{"compound": "vanadium monoxide", "space_group": "Cmcm, #63", "experimental value": "VO (Fm-3m): formation enthalpy -430.95 kJ/mol (298 K)", "method": "r²SCAN+U", "energy of formation [eV per atom]": -2.11}
{"compound": "Hf4MnFe3", "space_group": "P4/mmm, #123", "system": "at 4 gigapascals", "method": "DFT (r2SCAN)", "density of states within about 0.2 eV of the Fermi level [states/eV per atom]": 0.397, "spin polarisation near the Fermi level [%]": -46.11, "largest spin moment on one atom [μB]": 0.653}
{"compound": "Sc3Zr3RhTe2", "space_group": "P-62m, #189", "method": "DFT (r2SCAN)", "magnetisation [T]": 0.062, "spin polarisation at Fermi level [%]": 31}
{"compound": "ordered ZnSe0.75Te0.25", "space_group": "I-42m, #121", "system": "neutral selenium antisite on the tellurium site (SeTe), pure-element reservoirs, 32-atom supercell", "method": "DFT (LDA)", "remark": "doubtful: it includes the strain energy of another functional's geometry", "defect formation energy [eV]": -0.45}
{"compound": "Nb2Mn3Ge", "space_group": "R-3m", "method": "PET-OMat-S (machine-learned potential)", "energy of formation [eV per atom]": -0.29}
{"compound": "platinum cobaltate delafossite", "method": "r²SCAN+U", "interband ε2 (0.5 eV)": 12, "interband ε2 (0.75 eV)": 12, "interband ε2 (1 eV)": 8.3, "interband ε2 (1.25 eV)": 6.9, "interband ε2 (1.5 eV)": 5.9, "interband ε2 (2 eV)": 4.2}
{"compound": "Ti(0001) on a Ge(111) substrate, lattice match 2", "experimental value": "Ti on Ge: Schottky barrier for electrons 0.56 eV (n-type)", "method": "r²SCAN+rVV10 with HSE06 band edges", "remark": "this method failed a lab check: a barrier's change between two metals on one substrate", "electron barrier [eV]": 0.721, "hole barrier [eV]": -0.0499}
{"compound": "C4H14CaN2O7", "space_group": "P-1, #2", "method": "r²SCAN+rVV10", "mean electron mass [electron masses]": 4.00}
{"compound": "LiSbS", "space_group": "P21/m, #11", "method": "hybrid DFT (HSE06)", "computed band gap [eV]": 0.00}
{"compound": "TaNb2WSe8", "space_group": "Imm2, #44", "method": "r²SCAN+rVV10", "net moment [μB per atom]": 0.00}
{"compound": "SrLaSeS", "space_group": "R3m, #160", "method": "r²SCAN+rVV10", "states at the Fermi level per eV per atom of its element (Sr 4d)": 0.32, "states at the Fermi level per eV per atom of its element (La 5d)": 1.02, "states at the Fermi level per eV per atom of its element (La 4f)": 0.16, "states at the Fermi level per eV per atom of its element (Se 4p)": 0.066, "states at the Fermi level per eV per atom of its element (S 3p)": 0.059}
{"compound": "Al2Si2O7", "space_group": "C2/c, #15", "method": "hybrid DFT (HSE06)", "computed band gap [eV]": 7.20}
{"compound": "RbIrTe2(11-20) surface", "space_group": "R-3m, #166", "system": "slab thickness = 10.3 Å", "method": "WC", "remark": "doubtful: it includes the strain energy of another functional's geometry", "surface energy [J/m²]": 0.63}
{"compound": "CaMnOS", "space_group": "Cmc21, #36", "method": "DFT (r2SCAN)", "elastic constant (C11) [GPa]": 126, "elastic constant (C12) [GPa]": 61.8, "elastic constant (C13) [GPa]": 36.2, "elastic constant (C22) [GPa]": 118, "elastic constant (C23) [GPa]": 45.5, "elastic constant (C33) [GPa]": 128}
{"compound": "Hf8CN", "space_group": "Fm-3m, #225", "method": "DFT (r2SCAN)", "volume [Å³ per atom]": 18.5}
{"compound": "AlB2-type hafnium diboride(0001) surface", "space_group": "P6/mmm, #191", "system": "top layer Hf, then 2 B", "experimental value": "HfB2 (P6/mmm): work function 3.83 eV", "method": "DFT (r2SCAN)", "work function [eV]": 4.73}